Computed values

Q: What does SCAN+rVV10 give for the thallium cadmium zinc fluoride Tl2CdZnF6 (space group P4/mmm) (at 6 GPa)?
A: The cell volume per atom is 14.5 A^3/atom.

Q: What does EAM (force field) give for intermetallic W7Co6 (space group R-3m) (under biaxial strain of +2.4% in the (10-10) plane)?
A: The cell volume per atom is 14.5 A^3/atom.